DFT results

When Ba3CaSb2O9 in C2/c is calculated with r2SCAN, the CV at 50 K is 80 J/(mol K), the CV at 100 K is 158 J/(mol K), the CV at 200 K is 255 J/(mol K), the CV at 298 K is 303 J/(mol K), the CV at 600 K is 352 J/(mol K) and the CV at 1000 K is 366 J/(mol K).
When triclinic Bi2CuF12 in P-1 is calculated with r2SCAN+rVV10, the vib. entropy (50 K) is 45 J/(mol K), the vib. entropy (100 K) is 132 J/(mol K), the vib. entropy (200 K) is 288 J/(mol K), the vib. entropy (298 K) is 405 J/(mol K), the vib. entropy (600 K) is 642 J/(mol K) and the vib. entropy (1000 K) is 828 J/(mol K).
We ran r2SCAN on hexagonal Ag3AlZn3 in P63/m and found that its formation energy relative to the convex hull is 14 meV atom⁻¹, its cohesive energy per atom is 2.41 eV per atom, its Fermi-level density of states is 0.25 per eV per atom, its band-structure Sommerfeld coefficient γ_band is 4.20 mJ/(mol K²) and its density is 8.36 g/cm^3.
We ran r2SCAN+U on rhombohedral CoGeIn2O6 in R3 and found that its CV at 50 K is 25 J/(mol K), its CV at 100 K is 74 J/(mol K), its CV at 200 K is 150 J/(mol K), its CV at 298 K is 191 J/(mol K), its CV at 600 K is 232 J/(mol K) and its CV at 1000 K is 243 J/(mol K).
We ran r2SCAN on NdPdGe2 in Cmcm and found that its formation energy relative to the convex hull is 6 meV atom⁻¹, its Fermi-level density of states is 0.33 per eV per atom, its band-structure Sommerfeld coefficient γ_band is 3.12 mJ/(mol K²) and its density is 8.04 g/cm^3.
When orthorhombic BeGeN2 in Pna21 is calculated with r2SCAN, the CV at 50 K is 2.8 J/(mol K), the CV at 100 K is 12.8 J/(mol K), the CV at 200 K is 37.2 J/(mol K), the CV at 298 K is 58.0 J/(mol K), the CV at 600 K is 85.2 J/(mol K) and the CV at 1000 K is 94.0 J/(mol K).
Measurements on GeS2 (phase not stated) find a heat capacity of 15.702 cal/(mol K) (298 K). When δ-GeS2 in I41/acd is calculated with r2SCAN+rVV10, the CV at 50 K is 18.3 J/(mol K), the CV at 100 K is 36.0 J/(mol K), the CV at 200 K is 57.0 J/(mol K), the CV at 298 K is 65.4 J/(mol K), the CV at 600 K is 72.3 J/(mol K) and the CV at 1000 K is 73.8 J/(mol K).
We ran PBEsol+DMFT on Ni2Te in Cmcm (on the lattice of Ni2Se) and found that its Sommerfeld constant is 9.534 mJ/(mol K²).
We ran r2SCAN on Hf2MnFe3 in R-3m and found that its formation energy relative to the convex hull is 14 meV atom⁻¹, its cohesive energy per atom is 5.22 eV per atom, its Fermi-level density of states is 0.37 per eV per atom, its band-structure Sommerfeld coefficient γ_band is 5.22 mJ/(mol K²), its density is 10.97 g/cm^3 and its formation energy with SOC is -0.230 eV per atom.
When rhombohedral Cr2NiO6Ti in R3 is calculated with r2SCAN+U, the vib. entropy (50 K) is 3 J/(mol K), the vib. entropy (100 K) is 22 J/(mol K), the vib. entropy (200 K) is 85 J/(mol K), the vib. entropy (298 K) is 149 J/(mol K), the vib. entropy (600 K) is 295 J/(mol K) and the vib. entropy (1000 K) is 416 J/(mol K).
We ran PBEsol+DMFT on orthorhombic CoIrTa in Pmma and found that its Sommerfeld constant is 3.762 mJ/(mol K²).
We ran r2SCAN on orthorhombic Ag2AsO4 in Fddd and found that its formation energy relative to the convex hull is 0.0 meV atom⁻¹, its cohesive energy per atom is 3.64 eV per atom, its Fermi-level density of states is 0.26 per eV per atom, its band-structure Sommerfeld coefficient γ_band is 4.27 mJ/(mol K²) and its density is 6.22 g/cm^3.
We ran r2SCAN on tetragonal CuEuGa3 in I4mm and found that its formation energy relative to the convex hull is 0.0 meV atom⁻¹, its cohesive energy per atom is 3.41 eV per atom, its Fermi-level density of states is 0.52 per eV per atom, its band-structure Sommerfeld coefficient γ_band is 6.15 mJ/(mol K²) and its density is 7.53 g/cm^3.
When rhombohedral HfN2Zr in R-3m is calculated with r2SCAN, harmonic, the upper-to-lower edge frequency ratio of the lowest phonon band gap (r2SCAN, 1 if no gap) is 2.09, the ZPVE (r²SCAN) is 59.9 meV atom⁻¹ and the r2SCAN vibrational entropy at 298 K is 85.2 J/(mol K).
We ran PBEsol+DMFT on VWSe3Te in P3m1 (on the lattice of NbWSe3Te) and found that its Sommerfeld constant is 20.970 mJ/(mol K²).
When orthorhombic Ge2MgRh in Cmcm is calculated with r2SCAN, the formation energy relative to the convex hull is 43 meV atom⁻¹, the cohesive energy per atom is 4.14 eV per atom, the Fermi-level density of states is 0.33 per eV per atom, the band-structure Sommerfeld coefficient γ_band is 3.12 mJ/(mol K²) and the density is 6.84 g/cm^3.
We ran r2SCAN on monoclinic Cu5Pt in Cm and found that its formation energy relative to the convex hull is 44 meV atom⁻¹, its cohesive energy per atom is 4.26 eV per atom, its Fermi-level density of states is 0.32 per eV per atom, its band-structure Sommerfeld coefficient γ_band is 4.50 mJ/(mol K²), its density is 11.6 g/cm^3 and its formation energy with SOC is -0.062 eV per atom.
When HfTcSn in I4/mmm is calculated with r2SCAN, the formation energy relative to the convex hull is 0.0 meV atom⁻¹, the cohesive energy per atom is 5.70 eV per atom, the Fermi-level density of states is 0.36 per eV per atom, the band-structure Sommerfeld coefficient γ_band is 2.55 mJ/(mol K²), the density is 10.63 g/cm^3 and the formation energy with SOC is -0.408 eV per atom.
When Li3VO4 in Pmn21 is calculated with r2SCAN, the vib. entropy (50 K) is 4.0 J/(mol K), the vib. entropy (100 K) is 20.8 J/(mol K), the vib. entropy (200 K) is 71.2 J/(mol K), the vib. entropy (298 K) is 120.0 J/(mol K), the vib. entropy (600 K) is 233.6 J/(mol K) and the vib. entropy (1000 K) is 329.6 J/(mol K).
We ran r2SCAN on CaTaAsO6 in P-31c and found that its CV at 50 K is 23.4 J/(mol K), its CV at 100 K is 62.1 J/(mol K), its CV at 200 K is 125.1 J/(mol K), its CV at 298 K is 162.9 J/(mol K), its CV at 600 K is 205.2 J/(mol K) and its CV at 1000 K is 216.9 J/(mol K).
When Mg5Ag6Au in Immm is calculated with r2SCAN, the formation energy relative to the convex hull is 56 meV atom⁻¹, the cohesive energy per atom is 2.64 eV per atom, the Fermi-level density of states is 0.28 per eV per atom, the band-structure Sommerfeld coefficient γ_band is 7.9 mJ/(mol K²), the density is 7.54 g/cm^3 and the formation energy with SOC is -0.205 eV per atom.
When monoclinic B2Na2O7Y2 in P21/c is calculated with r2SCAN, the vib. entropy (50 K) is 12 J/(mol K), the vib. entropy (100 K) is 56 J/(mol K), the vib. entropy (200 K) is 156 J/(mol K), the vib. entropy (298 K) is 239 J/(mol K), the vib. entropy (600 K) is 420 J/(mol K) and the vib. entropy (1000 K) is 572 J/(mol K).
Experimentally, B (phase not stated) has a linear thermal expansion coefficient of 5 10⁻⁶/K (273 to 373 K) and a heat capacity of 11.4 J/(mol K) (300 K). Experimentally, B (β, R-3m) has a linear thermal expansion coefficient of 5 10⁻⁶/K (273 to 373 K) and a Grüneisen parameter of 1 (high-temperature limit, thermal expansion data). When α-elemental boron (B) is calculated with r2SCAN, the lowest Γ-point phonon frequency excluding acoustic modes (imaginary reported as negative) is 487.0 1/cm, the linear CTE α_avg (300 K) is 3.513 ×10⁻⁶ K⁻¹, the linear thermal expansivity normal to the c-axis at 300 K is 3.800 ×10⁻⁶ K⁻¹, the c-axis coefficient of thermal expansion (CTE) at 300 K is 2.940 ×10⁻⁶ K⁻¹, the Grüneisen parameter at 300 K is 0.912 and the heat capacity at 300 K under constant pressure is 10.83 J/(mol K).
We ran r2SCAN+rVV10 on rhombohedral Ba2PdZn in R3m and found that its formation energy relative to the convex hull is 0.0 meV atom⁻¹, its cohesive energy per atom is 3.07 eV per atom, its Fermi-level density of states is 0.57 per eV per atom, its band-structure Sommerfeld coefficient γ_band is 5.40 mJ/(mol K²) and its density is 5.00 g/cm^3.
When rhombohedral Gd3InO6 in R-3 is calculated with r2SCAN, the vib. entropy (50 K) is 17 J/(mol K), the vib. entropy (100 K) is 61 J/(mol K), the vib. entropy (200 K) is 153 J/(mol K), the vib. entropy (298 K) is 229 J/(mol K), the vib. entropy (600 K) is 386 J/(mol K) and the vib. entropy (1000 K) is 510 J/(mol K).
When orthorhombic Br3F3In2Np in Imm2 is calculated with r2SCAN, the formation energy relative to the convex hull is 214 meV atom⁻¹, the cohesive energy per atom is 3.91 eV per atom, the Fermi-level density of states is 0.51 per eV per atom, the band-structure Sommerfeld coefficient γ_band is 10.71 mJ/(mol K²) and the density is 6.20 g/cm^3.
When rhombohedral MoTa2W4 in R-3m is calculated with r2SCAN, the formation energy relative to the convex hull is 0.0 meV atom⁻¹, the cohesive energy per atom is 7.76 eV per atom, the Fermi-level density of states is 0.37 per eV per atom, the band-structure Sommerfeld coefficient γ_band is 6.09 mJ/(mol K²), the density is 17.29 g/cm^3 and the formation energy with SOC is -0.126 eV per atom.
When orthorhombic Mn3N4 in Pnma is calculated with r2SCAN, the formation energy relative to the convex hull is 185 meV atom⁻¹, the cohesive energy per atom is 4.44 eV per atom, the Fermi-level density of states is 0.19 per eV per atom, the band-structure Sommerfeld coefficient γ_band is 3.15 mJ/(mol K²) and the density is 5.49 g/cm^3.
When trigonal Au3CuIn3Ni3 in P3m1 is calculated with PBEsol+DMFT, the Sommerfeld constant is 14.75 mJ/(mol K²).
We ran r2SCAN+rVV10 on rhombohedral KScSeTe in R3m and found that its vib. entropy (50 K) is 18.4 J/(mol K), its vib. entropy (100 K) is 57.6 J/(mol K), its vib. entropy (200 K) is 115.6 J/(mol K), its vib. entropy (298 K) is 153.2 J/(mol K), its vib. entropy (600 K) is 221.2 J/(mol K) and its vib. entropy (1000 K) is 272.0 J/(mol K).
We ran PBEsol+DMFT on a (010) film of IrRhAl4 (about 7 Å thick (on the ordered crystal's own axes)) and found that its Sommerfeld constant is 5.118 mJ/(mol K²).
We ran r2SCAN on Li2TaNbO4 in P-6m2 and found that its vib. entropy (50 K) is 3.2 J/(mol K), its vib. entropy (100 K) is 17.6 J/(mol K), its vib. entropy (200 K) is 68.8 J/(mol K), its vib. entropy (298 K) is 120.8 J/(mol K), its vib. entropy (600 K) is 240.0 J/(mol K) and its vib. entropy (1000 K) is 336.8 J/(mol K).